When MnThTa2O6 in Imm2 is calculated with r²SCAN+U, the total magnetic moment is 0.00 μB/formula unit.
When HfAu in P4/mmm is calculated with DFT-r2SCAN, the total magnetic moment is 0.00 μB/formula unit.
We ran DFT-PBE on Mn4Al4C in I4/mmm and found that its total magnetic moment is 6.90 μB/formula unit.
We ran DFT-r2SCAN on PuOF in P4/nmm and found that its total magnetic moment is 0.00 μB/formula unit.
When Y4Ta19Bi4Sb6O4 in P1 is calculated with r²SCAN+rVV10, the total magnetic moment is 0.00 μB/formula unit.
When Ba2RuO2Se2 in C2/m is calculated with r²SCAN+D3(BJ)-ATM (remark: other calculations of this phase find no net moment), the total magnetic moment is 2.00 μB/formula unit.
When Pt2Cu5Ge in Pbam is calculated with DFT-r2SCAN, the total magnetic moment is 0.00 μB/formula unit.
When Fe4Co2PtNi in Amm2 is calculated with DFT-PBE (remark: another spin order may be lower), the total magnetic moment is 15.32 μB/formula unit.
We ran r²SCAN+rVV10 on CdZn3(CN2)4 in I-42m and found that its total magnetic moment is 0.00 μB/formula unit.
When AgCd5 in Cm is calculated with DFT-r2SCAN, the total magnetic moment is 0.00 μB/formula unit.
We ran vdW-DF2 on CsTiOSe in Pmm2 (remark: another spin order may be lower) and found that its total magnetic moment is 0.98 μB/formula unit.
When Co3Fe9O16 in P2 is calculated with r²SCAN+U, the total magnetic moment is 7.0 μB/formula unit.
When Hf2Ta2C2AsP in Pm is calculated with DFT-r2SCAN, the total magnetic moment is 0.00 μB/formula unit.
We ran DFT-HSE06 on AgCuCdSiS4 in I-4 and found that its total magnetic moment is 0.00 μB/formula unit.
We ran r²SCAN+rVV10 on Ba5SrC12O12N12 in P-1 and found that its total magnetic moment is 0.00 μB/formula unit.
When Re3Mn3In2C2 in P4mm is calculated with WC (remark: not the ground state), the total magnetic moment is 6.42 μB/formula unit.